According to DFT-r2SCAN, Cu5Zn7 in C2/m has a plasma frequency of 7.89 eV, a rms Fermi velocity of 11.0 ×10⁵ m/s, a resistivity times mean free path of 9.14 ×10⁻¹⁶ Ω m², a lowest plasma frequency of 7.70 eV, a highest plasma frequency of 8.17 eV and a resistivity times mean free path along best axis of 8.81 ×10⁻¹⁶ Ω m². At the DFT-r2SCAN level, Ag4Zn3Ga in P4/mmm shows a plasma frequency of 8.07 eV, a rms Fermi velocity of 13.3 ×10⁵ m/s, a resistivity times mean free path of 10.4 ×10⁻¹⁶ Ω m², a lowest plasma frequency of 7.56 eV, a highest plasma frequency of 8.31 eV and a resistivity times mean free path along best axis of 9.85 ×10⁻¹⁶ Ω m².